Task: estimate the DFT (r2SCAN) result for double perovskite LiLa$_2$NbO$_6$.
Answer: electron Frohlich coupling 4.31, electron polaron binding 316 meV, electron polaron mass 8.1 m_e and mean longitudinal polar phonon 69 meV

Task: estimate the DFT (r2SCAN) result for RbCu3S2 (C2/m).
Answer: electron Frohlich coupling 0.986, electron polaron binding 18 meV, electron polaron mass 0.33 m_e, hole Frohlich coupling 2.16, hole polaron binding 40 meV and mean longitudinal polar phonon 18 meV